beta-CrAsO₄; r²SCAN; cell volume V (Z = 4): 268.8 Å³
V₂WC₂Si (#194); PBEsol; cell volume (12 atoms): 130.8 Å³